Calculated properties

| formula | symmetry | functional | remark | net magnetic moment [μB per formula unit] |
|---|---|---|---|---|
| NH3OF4 | R3m | r2SCAN+rVV10 | - | 0.00 |
| AgP$_{2}$SbSe$_{6}$ | R3 | r2SCAN+rVV10 | - | 0.00 |
| AlCoMnMo | P-43m | PBE | another spin order may be lower | 0.90 |
| LiAlSiS4 | C2221 | r2SCAN+rVV10 | - | 0.00 |
| Cd$_{2}$Fe$_{3}$Mn$_{3}$ | P-6m2 | PBEsol | another spin order may be lower | 8.01 |
| Ni$_{5}$Pd$_{4}$Zr$_{3}$ | C2/m | r2SCAN | - | 0.00 |
| AlAs$_{3}$In$_{2}$ | Cc | r2SCAN+rVV10 | - | 0.00 |
| P$_{3}$TlZn$_{4}$ | P4/mmm | r2SCAN | - | 0.00 |